{"compound": "Ta4ScC4", "space_group": "#87", "system": "(001) surface", "method": "the study of adsorption in HSE06+D4 (starting from r2SCAN's structures)", "adsorption energy ΔE_O calculated with HSE06+D4 [eV]": -2.03}
{"compound": "Ga4PtRh7", "space_group": "#2", "method": "DFT-r2SCAN", "shortest Rh–Ga bond length [Å]": 2.48, "shortest Pt–Ga bond length [Å]": 2.55}
{"compound": "AgSr2N", "space_group": "#166", "method": "r2SCAN+rVV10", "bulk modulus [GPa]": 42}
{"compound": "β-germanium nitride", "system": "-1% biaxial strain in the (10-10) plane", "method": "DFT-HSE06", "computed minimum direct energy gap [eV]": 3.805}
{"compound": "Cd2FeGeO4", "space_group": "P1", "method": "r2SCAN+U", "vib. free energy (50 K) [meV/atom]": 52, "vib. free energy (100 K) [meV/atom]": 48, "vib. free energy (200 K) [meV/atom]": 33, "vib. free energy (600 K) [meV/atom]": -105, "vib. free energy (1000 K) [meV/atom]": -311}
{"compound": "SbAsTeSe2", "space_group": "#160", "system": "N at the Se position, site 3a at 0 0 0.39, in the growth that favours it most", "method": "r2SCAN+rVV10 with HSE06 band edges", "defect formation energy E^f for a mid-gap Fermi level [eV]": 2.61}
{"compound": "RbLi2B3H12", "space_group": "#180", "system": "p-type carriers", "method": "r2SCAN + SOC", "thermopower at 600 K for a doping level of 1e+18 cm⁻³ [μV/K]": 706, "thermopower at 600 K for a doping level of 1e+19 cm⁻³ [μV/K]": 508, "thermopower at 600 K for a doping level of 1e+20 cm⁻³ [μV/K]": 313, "thermopower at 600 K for a doping level of 1e+21 cm⁻³ [μV/K]": 150}
{"compound": "double perovskite Ba2YSbO6", "space_group": "Fm-3m", "method": "DFT-r2SCAN", "self-trapping energy of the hole polaron [eV]": 0.37, "depth of the hole polaron level [eV]": 1.51}
{"compound": "Fe2Zn5Cd2S10", "space_group": "#28", "method": "r2SCAN+rVV10", "shear modulus G [GPa]": 24, "Young's modulus E [GPa]": 64}
{"compound": "Zn4Mg3S5Se2", "space_group": "#160", "method": "MACE-MPA-0 (machine-learned potential)", "elastic stiffness coefficient c44 [GPa]": 17.97, "Poisson's ratio from the Hill-averaged bulk and shear moduli": 0.325, "longitudinal acoustic velocity (polycrystalline average) [km s⁻¹]": 5.030, "transverse sound velocity v_t of the polycrystalline aggregate [km s⁻¹]": 2.562, "Debye temperature (elastic) [K]": 302.5}
{"compound": "Ta3Ti2B6", "space_group": "#65", "method": "DFT-r2SCAN", "stiffness coefficient c11 [GPa]": 597, "stiffness coefficient c12 [GPa]": 105, "stiffness coefficient c13 [GPa]": 162, "stiffness coefficient c22 [GPa]": 574, "stiffness coefficient c23 [GPa]": 136, "stiffness coefficient c33 [GPa]": 507}
{"compound": "NiZr5Sb3", "space_group": "#193", "system": "neutral Zr-site vacancy, site 4d at 1/3 2/3 0, Zr-rich", "method": "DFT-r2SCAN", "unrelaxed formation energy E_f [eV]": 1.51, "net moment change [Bohr magnetons]": 0.0}
{"compound": "Pb5BaTe6", "space_group": "#12", "method": "r2SCAN+rVV10", "occupied Te 5s band centre relative to the VBM [eV]": -10.26, "electron occupation of the 5p subshell per tellurium atom": 4.6, "occupied Te 5p band centre relative to the VBM [eV]": -1.60}
{"compound": "RbBaCO3F", "space_group": "#187", "method": "DFT-HSE06", "computed electronic band gap [eV]": 5.72}
{"compound": "rubidium hexachlorouranate(IV) (Rb2UCl6)", "space_group": "#12", "method": "r2SCAN+U", "shortest U–Cl bond length [Å]": 2.63, "shortest Rb–Cl bond length [Å]": 3.35}
{"compound": "ordered Hg0.25Cd0.75Te", "space_group": "#115", "system": "H interstitial defect", "method": "DFT-HSE06", "E(0/+) - E_VBM [eV]": 1.11, "E_CBM - E(0/+) [eV]": 0.00}
{"compound": "InGa2AlSb4", "space_group": "Amm2", "method": "DFT-HSE06", "average volume per atom [Å³ per atom]": 30.5}
{"compound": "Ir5NiSc6", "space_group": "#65", "method": "DFT-r2SCAN", "3d-projected local density of states at the Fermi level per eV per scandium atom": 0.20, "3d-projected local density of states at the Fermi level per eV per nickel atom": 0.60, "5d-projected local density of states at the Fermi level per eV per iridium atom": 0.20}
{"compound": "MoFe2B4", "space_group": "Immm", "method": "DFT-r2SCAN", "reflectivity at 450 nm [%]": 51, "reflectivity at 550 nm [%]": 54, "reflectivity at 633 nm [%]": 54, "reflectivity at 650 nm [%]": 54}
{"compound": "Ga3Fe2Mn4", "space_group": "#164", "system": "(01-13) surface", "method": "DFT-r2SCAN", "work function [eV]": 4.54}
{"compound": "CdAt2", "space_group": "#166", "method": "HSE06+D3", "lattice parameter a [Å]": 4.371, "lattice constant c [Å]": 21.66, "ρ [g cm⁻³]": 7.402, "⟨d_NN⟩ [Å]": 3.086, "average interlayer spacing [Å]": 7.218}
{"compound": "2H-gallium antimonide", "system": "Si at the Ga position, in the growth that favours it most", "method": "r2SCAN+rVV10 with HSE06 band edges", "E_form at the VBM (q = +1) [eV]": 0.52, "E_form at the VBM (q = 0) [eV]": 1.25, "E_form at the VBM (q = -1) [eV]": 2.24}
{"compound": "In2Ag15Ca2", "space_group": "#166", "method": "DFT-r2SCAN", "plasma frequency ω_p [eV]": 4.99, "v_F,rms [×10⁵ m/s]": 7.32, "product of resistivity and mean free path [×10⁻¹⁶ Ω m²]": 15.4, "lowest plasma frequency ω_p [eV]": 4.82, "largest principal plasma frequency [eV]": 5.07, "ρλ product along the best axis [×10⁻¹⁶ Ω m²]": 15.0}
{"compound": "SnBaPoO6", "space_group": "#149", "method": "DFT-r2SCAN", "m* of holes parallel to the (001) plane [m0]": 6.4, "hole mass parallel to the c-axis [m0]": 3.6}
{"compound": "magnesium germanium nitride (MgGeN2)", "space_group": "#8", "system": "Ge-on-N antisite defect, site 2a at 0.2 0 0.09, in equilibrium with the phases into which the crystal would decompose", "method": "r2SCAN with HSE06 band edges", "remark": "further charges may be stable", "defect formation energy E^f for a mid-gap Fermi level [eV]": 4.38}
{"compound": "WMg3N4", "space_group": "#31", "system": "N-site vacancy, site 2a at 0 0.14 0.6, in the growth that favours it most", "method": "r2SCAN with HSE06 band edges", "remark": "further charges may be stable", "defect formation energy E^f for a mid-gap Fermi level [eV]": 1.88}
{"compound": "Cu4MgSb2", "space_group": "#136", "method": "DFT-r2SCAN", "average volume per atom [Å³ per atom]": 17.5}
{"compound": "Th3P4-type La3S4", "method": "PBEsol with the coupling to phonons", "electronic heat capacity coefficient γ_el [mJ/(mol K²)]": 38.44}
{"compound": "Al4RhNi3", "space_group": "#123", "method": "DFT-r2SCAN", "EFG tensor eigenvalue V_zz for Rh [×10²¹ V/m²]": 3.51, "EFG asymmetry parameter η at the Rh site": 0.00}
{"compound": "CrInTe4", "space_group": "#12", "method": "r2SCAN+rVV10", "bulk modulus [GPa]": 47}
{"compound": "Zn2RhBa", "space_group": "#166", "method": "DFT-PBEsol", "lowest optical phonon frequency at Γ (imaginary shown as negative) [1/cm]": 49.97}
{"compound": "CrBeNaS3", "space_group": "#63", "method": "DFT-r2SCAN", "energy separation to the next valence band of the same spin [eV]": 0.00}